| compound | symmetry | method | remark | result |
|---|---|---|---|---|
| VSe2 | P-3m1 | LDA | not the ground state | net moment 0.00 μB/formula unit |
| hexagonal Laves phase LaOs₂ | - | RPBE | - | magnetic moment 0.00 μB/formula unit |
| CuCoS₄ | #14 | r²SCAN | the magnetic order is undecided | total spin moment 0.42 μB/formula unit |
| USi₃ | #221 | BLYP | - | total magnetic moment 0.00 μB per formula unit |
| tetragonal LaNbO₄ | - | r²SCAN | - | net moment per formula unit 0.00 μB |
| ErGa₃ | #221 | PBEsol | other calculations of this phase find no net moment | total magnetic moment 2.48 μB/formula unit |
| MnFe₂Co₃ | #164 | r²SCAN | - | net moment 14.00 μB/formula unit |
| HfAuAl | #156 | r²SCAN | - | magnetic moment 0.00 μB per formula unit |
| ZrCl₂ | #62 | HSEsol | - | magnetic moment 0.00 μB per formula unit |
| Y2NH2 | P-3m1 | r2SCAN+D4 | - | net moment 0.00 μB/formula unit |
| ThPt₅Sn | #148 | PBEsol | - | magnetic moment per formula unit 0.00 μB |
| Sc₃S₄ | #65 | r²SCAN | - | total magnetic moment per formula unit 0.00 μB |